DFT results

Within r²SCAN shifted to the HSE06 gap, LiUVO6 (P-1) is found to have a direct absorption edge (α = 1 μm⁻¹) of 4.46 eV, a calculated blueshift of the absorption onset from the bandgap of 0.33 eV, a direct absorption edge (α = 10 μm⁻¹) of 4.67 eV, an optical absorption coefficient for vertical transitions at a wavelength of 589 nm of 0.00 per μm and a limiting efficiency of a 0.5-micrometre-thick solar cell based on the direct absorption spectrum of 0.0 %. Within r²SCAN+rVV10 shifted to the HSE06 gap, Ag1 Bi1 Cl4 (C2/c) is found to have a direct absorption edge (α = 1 μm⁻¹) of 4.24 eV, a calculated blueshift of the absorption onset from the bandgap of 0.07 eV, a direct absorption edge (α = 10 μm⁻¹) of 4.36 eV, an optical absorption coefficient for vertical transitions at a wavelength of 589 nm of 0.00 per μm and a limiting efficiency of a 0.5-micrometre-thick solar cell based on the direct absorption spectrum of 0.0 %.